First-principles data

r²SCAN+rVV10 predicts that C16H28N2O5 [P1] has a Bader volume averaged over C sites of 7.9 Å³, a Bader volume averaged over H sites of 6.2 Å³, a Bader volume averaged over O sites of 15.5 Å³ and a Bader volume averaged over N sites of 11.1 Å³.
r²SCAN+rVV10 predicts that C14H11F2N3S [P-1] has a Bader volume averaged over C sites of 9.2 Å³, a Bader volume averaged over H sites of 6.1 Å³, a Bader volume averaged over N sites of 17.7 Å³, a Bader volume averaged over S sites of 24.8 Å³ and a Bader volume averaged over F sites of 15.2 Å³.